Computed values

hybrid DFT (HSE06) run on Ba₃Al₂Sn₂ [Immm, orthorhombic], (100) surface plane, t_film = 6.9 Å finished: density of states within about 0.2 eV of the Fermi level = 0.634 states/eV per atom
r²SCAN+rVV10 with HSE06 band edges run on SnO₂ (110) covered by Sn₂S₃ (001) finished: valence offset (film less substrate) = 2.71 eV, conduction offset (film less substrate) = 1.08 eV
RPA@r²SCAN run on beta-SrCN₂ [R3̄m, rhombohedral] (remark: doubtful: it includes the strain energy of another functional's geometry) finished: formation energy = -0.9 eV per atom; vs experiment: SrCN2 (phase not stated): formation enthalpy -72.5 kcal/mol (298 K)
DFT (r2SCAN) run on Y₃Pt₁₂Sn [P4/mmm, tetragonal] finished: permittivity at 633 nm (ε1) = 15, permittivity at 633 nm (ε2) = 25
r²SCAN+U+rVV10 run on CsWCl6 [C2/c] finished: Neel temperature = 2.1 K, mean field temperature = 3.0 K, Curie Weiss temperature = -0.85 K, magnon bandwidth = 3.0 meV, fastest magnon speed = 0.90 km/s, slowest magnon speed = 0.49 km/s; vs experiment: CsWCl6 (phase not stated): Néel temperature 105 K
r²SCAN+rVV10 run on MgTe (101̄0)/SnO₂ (100) finished: work of separation = 0.856 J/m², shortest distance across = 1.97 Å, interface dipole = -0.159 eV
PBEsol+DMFT run on CaNi4O8 [R-3m], Cl substituting for O (site 1 of 2), 1 in 16 finished: largest lasting moment of a d shell in the paramagnet = 1.775 μB, largest instantaneous moment of a d shell = 1.842 μB
hybrid DFT (HSE06) run on Hg₃O₂ [Cc, monoclinic] finished: theoretical band gap = 2.0 eV
Boltzmann equation in r²SCAN, with Mg's mass set to 63.5 run on AgMg2InS4 [Pmn21], temperature: 300, mass of: Mg, mass: 63.5 finished: mean lattice thermal conductivity at 300 K by the Boltzmann equation in r2SCAN, with one element's mass changed = 2.94 W/(m K), lattice thermal conductivity in its best direction at 300 K by the Boltzmann equation in r2SCAN, with one element's mass changed = 3.11 W/(m K), lattice thermal conductivity in its worst direction at 300 K by the Boltzmann equation in r2SCAN, with one element's mass changed = 2.60 W/(m K), ratio of the best direction's lattice thermal conductivity to the worst's at 300 K by the Boltzmann equation in r2SCAN, with one element's mass changed = 1.19, mean lattice thermal conductivity with one isotope of each element at 300 K by the Boltzmann equation in r2SCAN, with one element's mass changed = 2.97 W/(m K), mean width of the phonons, as a share of their frequency, at 300 K by the Boltzmann equation in r2SCAN, with one element's mass changed = 1.71 %
DFT (r2SCAN) run on TiRhIrGe [I-4m2] finished: states at the Fermi level = 0.18 per eV per atom
r²SCAN+rVV10 run on SrO-terminated cubic perovskite-structured SrTiO₃ (001) covered by Pt (001) finished: spacing = 2.43 Å
DFT (LDA) run on KNa2P [Fm-3m] finished: lowest optical phonon at the zone centre (negative if imaginary) = 134.9 cm⁻¹
r²SCAN + SOC run on AgIn(SeO₄)₂ [C2/m, monoclinic], conduction electrons finished: Seebeck coefficient at 300 K (doping 1e+18 per cm³) = -381 μV/K, Seebeck coefficient at 300 K (doping 1e+19 per cm³) = -192 μV/K, Seebeck coefficient at 300 K (doping 1e+20 per cm³) = -58 μV/K
DFT (r2SCAN) run on CoRuP2 [P21/m], (101) surface, no spin finished: surface energy = 1.5 J/m²
r²SCAN+D3(BJ) run on C₈H₉N₃O₂Se₂ [P1̄, triclinic], constrained to the C₈H₉N₃O₂S₂ lattice finished: bulk modulus = 22 GPa
DFT (r2SCAN) run on BiBO₃ [P2₁/c, monoclinic] finished: electron density of states mass = 2.8 m_e, effective density of conduction states at 300 K = 1.1e+20 per cm³, distance to the next conduction band = 0.00 eV, hole mass = 1.2 m_e, hole density of states mass = 1.2 m_e, effective density of valence states at 300 K = 3.5e+19 per cm³
DFT (r2SCAN) run on MgAuO2 [P-1] finished: electron mass (at 4° from the normal to the ab plane) = 0.32 m_e, electron mass (at 4° from [1−10]) = 0.56 m_e, electron mass (at 17° from [110]) = 9.4 m_e
DFT (r2SCAN) run on W₃Ir₅ [Cmmm, orthorhombic] finished: resistivity times mean free path along worst axis = 11.0 ×10⁻¹⁶ Ω m²
DFT (r2SCAN) run on SrCa₃La₂Sb₂O₁₂ [P1, triclinic] finished: volume = 14 Å³ per atom
DFT (r2SCAN) run on Cs2PbW3O12 [P-3c1] finished: formation energy = -2.1 eV per atom
DFT (LDA) run on Pd₃Cu [P6₃/mmc, hexagonal], (0001) surface plane, t_film = 11.1 Å finished: density of states within about 0.2 eV of the Fermi level = 1.299 states/eV per atom
DFT (r2SCAN) run on FeRuIrGe [F-43m] finished: shear modulus = 80 GPa
hybrid DFT (HSE06) run on substitutional Zr on the Ti site at the C54-TiSi₂(311)/Si(111) interface, 1.3 x 10^14 cm^-2 (remark: an idealized interface; the same calculation in r2SCAN failed its lab check) finished: electron barrier = 0.42 eV, hole barrier = 0.73 eV
DFT (r2SCAN) run on Ag₅In₂Ga₂ [C2/m, monoclinic] finished: elastic constant (C46) = -12.6 GPa